Calculated properties

Y5Sb4Te [I4/mmm] was studied in r²SCAN+rVV10, where its atomic volume equals 29.4 Å³ per atom.

Within r²SCAN, CdBe4S3Te2 [Imm2] is found to have an atomic volume of 19.5 Å³ per atom.

Within r²SCAN, Al4Co5 [I4/mmm] is found to have an atomic volume of 12.0 Å³ per atom.

Within r²SCAN, ScNb5 [Cmmm] is found to have an atomic volume of 18.7 Å³ per atom.